According to r²SCAN+rVV10, orthorhombic NaTlCaBr₄ (Imma, #74) has an energy separation ΔE to the next valence band of 0.00 eV.
At the r2SCAN level, trigonal CaSnTeO₆ (P312, #149) shows an energy separation ΔE to the next valence band of 0.12 eV.
According to r2SCAN, monoclinic BaPd(PO₄)₂ (C2/m, #12) has an energy separation ΔE to the next valence band of 0.58 eV.
At the r2SCAN level, monoclinic CdInF₅ (C2/c, #15) shows an energy separation ΔE to the next valence band of 0.19 eV.
At the r2SCAN level, orthorhombic TiO₂ (Pnma, #62) shows an energy separation ΔE to the next valence band of 0.00 eV.
At the r²SCAN+rVV10 level, orthorhombic C₅H₈FNO₂ (P2₁2₁2₁, #19) shows an energy separation ΔE to the next valence band of 0.00 eV.
At the r²SCAN+rVV10 level, triclinic C₁₂H₂₂Er₂O₂₃ (P1, #1) shows an energy separation ΔE to the next valence band of 0.01 eV.
At the r2SCAN level, monoclinic BaTa₂O₆ (C2/m, #12) shows an energy separation ΔE to the next valence band of 0.09 eV.
At the r2SCAN level, rhombohedral Al₂(SeO₄)₃ (R3̄, #148) shows an energy separation ΔE to the next valence band of 0.00 eV.
At the r2SCAN level, monoclinic Sr₂PtSnO₆ (P2₁/c, #14) shows an energy separation ΔE to the next valence band of 0.00 eV.
According to r2SCAN, trigonal Na₂Al₂SnO₆ (P3̄1m, #162) has an energy separation ΔE to the next valence band of 0.00 eV.
According to r²SCAN+rVV10, monoclinic C₂₂H₁₃F (P2₁, #4) has an energy separation ΔE to the next valence band of 0.00 eV.
According to r²SCAN+rVV10, monoclinic RbNaAuAs (P2₁/m, #11) has an energy separation ΔE to the next valence band of 0.01 eV.
At the r2SCAN level, K5H4Cl (R-3m) shows an energy separation ΔE to the next valence band of 0.00 eV.
At the r2SCAN level, hexagonal LiCa₂Zn₂P₃ (P6₃/mmc, #194) shows an energy separation ΔE to the next valence band of 0.00 eV.
At the r²SCAN+rVV10 level, S8O (Pca21) shows an energy separation ΔE to the next valence band of 0.00 eV.
At the r2SCAN level, hexagonal Ba₂Be₂O(BO₃)₂ (P6̄c2, #188) shows an energy separation ΔE to the next valence band of 0.00 eV.
According to r²SCAN+rVV10, rhombohedral Li₂PbCdBr₆ (R3, #146) has an energy separation ΔE to the next valence band of 0.44 eV.
According to r²SCAN+rVV10, Sr2YPaAs4 (P2/m) has an energy separation ΔE to the next valence band of 0.03 eV.
At the r2SCAN level, orthorhombic Ca₅AsN₅ (Pbcm, #57) shows an energy separation ΔE to the next valence band of 0.00 eV.
At the r2SCAN level, orthorhombic RbKCdPb (Ama2, #40) shows an energy separation ΔE to the next valence band of 0.37 eV.
According to r²SCAN+U, CaNiF6 (R-3) has an energy separation ΔE to the next valence band of 0.01 eV.
At the r²SCAN+rVV10 level, hexagonal TlScSe₂ (P6₃/mmc, #194) shows an energy separation ΔE to the next valence band of 0.83 eV.
At the r²SCAN+rVV10 level, monoclinic K₆IBr₅ (C2/m, #12) shows an energy separation ΔE to the next valence band of 0.00 eV.